First-principles data

Hf<sub>2</sub>Mn<sub>3</sub>Ga (space group R-3m), at a pressure of 5 GPa | PBEsol+DMFT | largest long-lived d-shell local moment in the paramagnetic state 0.635 Bohr magnetons | maximum equal-time d-shell moment 2.105 Bohr magnetons | quasiparticle mass enhancement 1.598
LaPt<sub>3</sub>AuB (space group P6/mmm) | DFT (r2SCAN) | bare Drude plasma energy 4.47 eV | smallest principal Drude plasma energy ħω_p 3.94 eV | lowest bulk plasmon energy 12.49 eV | plasmonic figure of merit −ε′/ε″ at 633 nm 0.15 | α<sub>s</sub> (opaque sample) 41 % | light transmittance τ<sub>v</sub> of a 10 nm layer 29 %